First-principles data

r2SCAN run on Ag2Se (space group Pnma) finished: energy above the ground-state hull = 9 meV/atom, cohesion energy = 2.88 eV/atom, calculated density = 8.00 g/cc; vs experiment: Ag2Se (P212121): cohesive energy 2.91 eV per atom (heats of formation), density 8 g/cm³
PBEsol run on La-Ag-Cu compound La₈AgCu₂ (space group C2/m), (010)-oriented surface, 7.7 Å film finished: surface formation energy = 0.9 J/m2
r2SCAN run on Ce₃AsS₅Cl₂ (space group Cc) finished: energy above the ground-state hull = 0.0 meV/atom, cohesion energy = 4.93 eV/atom, calculated density = 4.46 g/cc
r2SCAN and HSE06 run on FeAg₂SiS₄ (space group Pc) finished: longitudinal piezoelectric e constant maximised over direction = 0.35 C m⁻², maximum d33 over all directions = 6.8 pC/N, max. piezo charge constant d (shear mode) = 10.9 pC/N, absolute hydrostatic piezoelectric constant dh = 1.2 pC/N, largest longitudinal open-circuit electric field per unit uniaxial stress = 88.2 mV m/N, max. coupling kt² = 1.5 %